{"compound": "K4UO2(PO4)2", "space_group": "P42/nmc", "method": "DFT (r2SCAN)", "elastic modulus c11 [GPa]": 136, "elastic modulus c12 [GPa]": 25.4, "elastic modulus c13 [GPa]": 26.9, "elastic modulus c33 [GPa]": 72.6, "elastic modulus c44 [GPa]": 22.8, "elastic modulus c66 [GPa]": 14.0}